CsRbHgCl4 (P21/m) by r2SCAN+rVV10 -> energy above the convex hull 28 meV per atom, cohesive energy 2.79 eV atom⁻¹, crystallographic density Dx 4.09 g/cm³, energy of formation including the spin-orbit interaction -1.703 eV atom⁻¹
tetragonal Ru2GaP (P4/mmm, #123) by r2SCAN meta-GGA -> DOS at EF 0.19 per eV per atom
monoclinic C7H7CuINO2 (P21/c, #14) by r2SCAN+rVV10 -> B0 15 GPa
tetragonal InAlSb2 (I-42d, #122) by r2SCAN and r2SCAN+rVV10 -> clamped-ion dielectric permittivity ε(∞) 12.0, ionic dielectric constant 1.75, index of refraction 3.46, n_max − n_min 0.030, electronic zero-frequency reflectivity R(0) 0.305, αel 23.8 Å³ per formula unit
orthorhombic NaCoCl3 (Cmc21, #36) by rev-vdW-DF2 -> average volume per atom 24 Å³ per atom
Mg2HfO4 (Fd-3m) by r2SCAN meta-GGA -> calculated E_gap 5.2 eV
rhombohedral SmAm4Se5 (R-3m, #166) by r2SCAN+rVV10 (remark: metallic, and in good metals electrons carry most of the heat) -> ratio of bulk modulus to shear modulus 1.59, vl 3.44 km/s, shear sound velocity 2.01 km/s, Debye velocity 2.23 km/s, Debye temperature θD 223 K, κph,min 0.47 W/(m K)
tetragonal Ti4TaGe3 (I4/mcm, #140) by r2SCAN meta-GGA -> plasma frequency 2.57 eV, root-mean-square Fermi velocity 2.47 ×10⁵ m/s, resistivity–mean free path product (ρλ) 20.1 ×10⁻¹⁶ Ω m², minimum unscreened plasma frequency 1.83 eV, highest plasma frequency ωp in any direction 3.62 eV, ρλ product along the best axis 11.6 ×10⁻¹⁶ Ω m²